When a thin (110)-oriented layer of TiRh2Al3 (slab thickness of about 8 Å, surface indexed in the ordered cell) is calculated with PBEsol+DMFT, the γ is 11.946 mJ/(mol K²).
We ran r2SCAN on BaSrInGa (Amm2, no. 38) and found that its E_above_hull is 71 meV/atom, its cohesive energy E_c is 2.74 eV atom⁻¹, its N(E_F) is 0.70 per eV per atom, its band value of the electronic specific heat coefficient is 6.64 mJ/(mol K²) and its density ρ is 4.72 g/cm³.
When Zr2TiSe3Te3 (P3m1, no. 156) is calculated with PBEsol+DMFT, the γ is 6.093 mJ/(mol K²).
When Ag2Sc2TiS6 (P-31m) is calculated with r2SCAN, the Cv (T = 50 K) is 70 J/(mol K), the Cv (T = 100 K) is 151 J/(mol K), the Cv (T = 200 K) is 228 J/(mol K), the Cv (T = 298 K) is 251 J/(mol K), the Cv (T = 600 K) is 268 J/(mol K) and the Cv (T = 1000 K) is 272 J/(mol K).